{"formula": "monoclinic CaV3O8 (calcium vanadium oxide)", "sg": "No. 12", "xc": "r²SCAN", "net magnetic moment [μB per formula unit]": 1.00}
{"formula": "trigonal CsAsTeO6", "sg": "No. 149", "xc": "r²SCAN+rVV10", "net magnetic moment [μB per formula unit]": 0.00}
{"formula": "tetragonal Fe-Ir-Cu compound FeIr6Cu", "sg": "No. 123", "xc": "LDA", "net magnetic moment [μB per formula unit]": 0.00}
{"formula": "monoclinic Co2VO4 (cobalt vanadium oxide)", "sg": "No. 8", "xc": "r²SCAN+U", "net magnetic moment [μB per formula unit]": 4.00}
{"formula": "monoclinic Mg3Cr2O9 (magnesium chromium oxide)", "sg": "No. 11", "xc": "r²SCAN", "net magnetic moment [μB per formula unit]": 0.00}
{"formula": "zinc selenide", "xc": "r²SCAN+rVV10", "net magnetic moment [μB per formula unit]": 0.00}
{"formula": "Al5Si", "sg": "Cmmm", "xc": "r²SCAN", "net magnetic moment [μB per formula unit]": 0.00}
{"formula": "monoclinic Sr3Ga3N5 (strontium gallium nitride)", "sg": "No. 15", "xc": "r²SCAN", "net magnetic moment [μB per formula unit]": 0.00}